Simulation summary

[r2SCAN+rVV10] Mg2Al2Se3S2 (P-3m1): bulk elastic modulus = 41 GPa
[HSE06] CaLiPb (I4/mmm): bulk elastic modulus = 27 GPa
[r2SCAN] SrNiCuSi (P-3m1): bulk elastic modulus = 78 GPa
[r2SCAN] MnRh4Zn2Ge (P4/mmm): bulk elastic modulus = 197 GPa